We ran r2SCAN meta-GGA on Y<sub>4</sub>Rh<sub>2</sub>Au in R-3m and found that its lightness (L*) is 75, its CIELAB a* is 5, its CIELAB b* is 10 and its C* is 11.

We ran r2SCAN meta-GGA on Hf<sub>4</sub>Fe<sub>5</sub>Al in P4/mmm and found that its lightness (L*) is 76, its CIELAB a* is 0.00, its CIELAB b* is 2 and its C* is 2.

When Ti3Nb2Ge3 in P63/mcm is calculated with r2SCAN meta-GGA, the lightness (L*) is 77, the CIELAB a* is -1, the CIELAB b* is 6 and the C* is 6.

When Ti2NbZnN in P4/mmm is calculated with r2SCAN meta-GGA, the lightness (L*) is 79, the CIELAB a* is 1, the CIELAB b* is 0.00 and the C* is 1.

When ordered Hf<sub>1.5</sub>Zr<sub>0.5</sub>Rh in P4mm is calculated with r2SCAN meta-GGA, the lightness (L*) is 80, the CIELAB a* is -5, the CIELAB b* is 6 and the C* is 7.

We ran r2SCAN meta-GGA on Ag<sub>2</sub>Au<sub>6</sub>Zn<sub>3</sub> in C2/m and found that its lightness (L*) is 90, its CIELAB a* is 1, its CIELAB b* is 15 and its C* is 15.

We ran r2SCAN meta-GGA on Rh3Si7 in Im-3m and found that its lightness (L*) is 76, its CIELAB a* is -1, its CIELAB b* is -2 and its C* is 2.

When orthorhombic perovskite CaRuO<sub>3</sub> is calculated with r2SCAN meta-GGA, the lightness (L*) is 55, the CIELAB a* is -4, the CIELAB b* is -10 and the C* is 11.

We ran r2SCAN meta-GGA on Ca3Au2Si3 in Cmcm and found that its lightness (L*) is 75, its CIELAB a* is -3, its CIELAB b* is 2 and its C* is 4.

We ran r²SCAN+rVV10 on Pd2RhSe6 in C2/m and found that its lightness (L*) is 78, its CIELAB a* is 0.00, its CIELAB b* is 0.00 and its C* is 0.00.

We ran r2SCAN meta-GGA on YTaRh2 in P4/mmm and found that its lightness (L*) is 75, its CIELAB a* is 0.00, its CIELAB b* is 2 and its C* is 2.

We ran r2SCAN meta-GGA on ordered Hf<sub>0.5</sub>Zr<sub>0.5</sub>Nb in Cmm2 and found that its lightness (L*) is 78, its CIELAB a* is 7, its CIELAB b* is 7 and its C* is 10.